Formula  Space group  Theory  Remark  Magnetic moment [μB per formula unit]
TlSn4  R-3m  r²SCAN  -  0.00
rhombohedral Ni$_2$C  R-3m  r²SCAN  -  1.4
monoclinic Ta$_2$CrTiMn$_2$  C2/m  r2SCAN+rVV10  doubtful; another spin order may be lower  1.85
tetragonal RbAg$_2$As  P4/nmm  r²SCAN  -  0.00
cubic Ba$_3$PN  Pm-3m  r2SCAN+rVV10  -  0.00
orthorhombic NbWV$_2$O$_8$  Imm2  GGA-PBEsol  another spin order may be lower  4.25
tetragonal GdOF  P4/nmm  DD-RSH-CAM  other calculations of this phase find no net moment  7.00
LiOsBi2O6  R3  AM05  doubtful: the smearing may have much effect on the result; other calculations of this phase find no net moment  2.32